GGA-PBEsol predicts that wurtzite ZnTe has a unit cell volume (4 atoms) of 111.2 Å³ and a volume per atom of 27.79 Å³.
revTPSS predicts that TlBi (space group Pm-3m) has a unit cell volume (2 atoms) of 59.29 Å³ and a volume per atom of 29.64 Å³.
GGA-PBE gives orthorhombic Pt-Mg-Pb compound PtMgPb (space group Imma) a unit cell volume (12 atoms) of 255.2 Å³.
r²SCAN+rVV10 predicts that tetragonal cadmium manganese telluride (Cd3Mn2Te5) (space group I-4m2) has a unit cell volume of 660.8 Å³, a number of formula units Z of 2 and a volume per atom of 33.04 Å³.
HSE06+D3 gives O1-NiO2 (space group P-3m1) a unit cell volume (3 atoms) of 30.25 Å³.
PET-OMAD-S (machine-learned potential) gives orthorhombic gold gallium antimonide (Au6GaSb) (space group Pmm2) (remark: doubtful: it relaxed to a cell whose proportions differ from the given one's by over 8%) a unit cell volume of 142.5 Å³ and a number of formula units Z of 1.
PET-OMAD-S (machine-learned potential) gives CsK2Bi (space group Fm-3m) a unit cell volume of 655.7 Å³ and a number of atoms in the cell of 16.
r²SCAN predicts that monoclinic Ga6AlN2As5 (space group Cm) has a unit cell volume of 529.2 Å³ and a number of formula units Z of 2.
r²SCAN predicts that ZrAgIn (space group P-62m) has a unit cell volume of 183.6 Å³, a number of formula units Z of 3 and a volume per atom of 20.40 Å³.
EAM (force field) predicts that trigonal Co-Cu compound CoCu2 (space group P-3m1) has a unit cell volume (Z = 1) of 34.78 Å³.
r²SCAN+rVV10 predicts that NbTaV (space group Imma) has a unit cell volume of 201.8 Å³ and a number of formula units Z of 4.
PBE0 gives stannite Cu2ZnGeSe4 a unit cell volume of 352.8 Å³ and a number of atoms in the cell of 16.
PET-MAD-S 1.6 (machine-learned potential) gives monoclinic tin bismuth sulfide (SnBi4S7) (space group Cm) a unit cell volume of 640.5 Å³ and a number of formula units Z of 2.
PET-OMAD-S (machine-learned potential) predicts that C40 TaSi2 (space group P6_422) has a unit cell volume (Z = 3) of 128.8 Å³.
PET-MAD-S 1.6+D3(BJ) (machine-learned potential) gives monoclinic SnPtS2Se2 (space group Pm) a unit cell volume (Z = 1) of 132.9 Å³.
r²SCAN gives orthorhombic copper scandium oxide (Cu2Sc2O5) (space group Pna2_1) a unit cell volume (36 atoms) of 403.6 Å³.
rSCAN predicts that V3Mo (space group Fm-3m) has a unit cell volume of 220.9 Å³ and a number of atoms in the cell of 16.
AM05 predicts that CsCl-type RhHf has a unit cell volume (2 atoms) of 33.44 Å³ and a volume per atom of 16.72 Å³.
r²SCAN+rVV10 gives trigonal Cd3AsAt3 (space group P3m1) a unit cell volume of 252.1 Å³, a number of formula units Z of 1 and a volume per atom of 36.01 Å³.
r²SCAN predicts that Ba4Y2O7 (space group P21/c) has a unit cell volume of 1484 Å³, a number of formula units Z of 6 and a volume per atom of 19.03 Å³.
MACE-MPA-0+D3(BJ) (machine-learned potential) predicts that orthorhombic barium magnesium sulfide (BaMgS2) (space group Pnma) has a unit cell volume of 413.4 Å³ and a number of atoms in the cell of 16.
r²SCAN predicts that monoclinic Cu2CdGeS3Se (space group Cm) has a unit cell volume (16 atoms) of 328.9 Å³ and a volume per atom of 20.55 Å³.
r²SCAN+U gives triclinic MgTi2Si4O12 (space group P1) a unit cell volume (19 atoms) of 215.1 Å³.
r²SCAN gives tetragonal Mg-Ga compound MgGa3 (space group P4/mmm) a unit cell volume of 70.84 Å³ and a number of atoms in the cell of 4.